Q: What does DFT-r2SCAN give for CeRu3B2 (space group #191)?
A: The B_0 is 240 GPa.

Task: estimate the r²SCAN+rVV10 result for Ba6CuN2 (space group #12).
Answer: B_0 13 GPa

Q: What does DFT-r2SCAN give for PdAu2 (space group #12)?
A: The B_0 is 164 GPa.

Task: estimate the r²SCAN+rVV10 result for Ba2SnTe2Se2 (space group P21/m).
Answer: B_0 29 GPa

Q: What does DFT-r2SCAN give for Sr2NiAuSn4 (space group #38)?
A: The B_0 is 60 GPa.

Q: What does DFT-r2SCAN give for Na4U3NpN8 (space group #166)?
A: The B_0 is 98 GPa.

Task: estimate the EAM (force field) result for TiPdNi4 (space group #216).
Answer: B_0 152 GPa

Q: What does DFT-PBEsol give for TiCuAl2 (space group #123)?
A: The B_0 is 125 GPa.

Q: What does DFT-r2SCAN give for VCr2Ru5 (space group #42)?
A: The B_0 is 252 GPa.

Task: estimate the DFT-r2SCAN result for SrCoNiP2 (space group #119).
Answer: B_0 88 GPa

Task: estimate the DFT-r2SCAN result for Pt3HgCd2 (space group #65).
Answer: B_0 160 GPa

Q: What does DFT-PBEsol give for Pd2PtCu (space group #123)?
A: The B_0 is 214 GPa.

Q: What does DFT-r2SCAN give for CaRh6Si3As (space group P-6m2)?
A: The B_0 is 200 GPa.

Task: estimate the DFT-r2SCAN result for Ba2Au2SnAs (space group #187).
Answer: B_0 52 GPa

Q: What does PET-OMat-S (machine-learned potential) give for MgLaPtGe2 (space group #119)?
A: The B_0 is 90 GPa.

Q: What does DFT-r2SCAN give for Sr2NiIr3Ga4 (space group #115)?
A: The B_0 is 115 GPa.

Task: estimate the r²SCAN+rVV10 result for Sr2HfSe4 (space group #55).
Answer: B_0 51 GPa

Task: estimate the DFT-r2SCAN result for Nb4InC2P (space group P-6m2).
Answer: B_0 188 GPa

Task: estimate the DFT-r2SCAN result for La9ScAl4S21 (space group #146).
Answer: B_0 60 GPa

Task: estimate the DFT-r2SCAN result for Fe3Al5 (space group #123).
Answer: B_0 125 GPa

Task: estimate the DFT-r2SCAN result for Fe2As3S (space group #6).
Answer: B_0 120 GPa

Q: What does r²SCAN+rVV10 give for CaAg2Te2 (space group #164)?
A: The B_0 is 50 GPa.

Task: estimate the DFT-PBEsol result for Nb6CN2 (space group #162).
Answer: B_0 270 GPa

Task: estimate the DFT-r2SCAN result for potassium metaborate (space group #167).
Answer: B_0 38 GPa

Task: estimate the DFT-r2SCAN result for MgTa4Pt5 (space group P4/mmm).
Answer: B_0 226 GPa

Task: estimate the r²SCAN+rVV10 result for CuHg2InSe4 (space group I-42m).
Answer: B_0 58 GPa

Q: What does DFT-r2SCAN give for Ba3Ru2O9 (space group #167)?
A: The B_0 is 79 GPa.

Task: estimate the DFT-r2SCAN result for VCrMnGa (space group #216).
Answer: B_0 131 GPa

Task: estimate the MACE-MPA-0 (machine-learned potential) result for Sr2PtCo3 (space group R-3m).
Answer: B_0 86 GPa

Q: What does MACE-MPA-0 (machine-learned potential) give for AgRu7 (space group Fm-3m)?
A: The B_0 is 278 GPa.

Q: What does DFT-PBEsol give for CuCo3Al2 (space group #123)?
A: The B_0 is 194 GPa.

Task: estimate the DFT-r2SCAN result for TiPtSi (space group #62).
Answer: B_0 204 GPa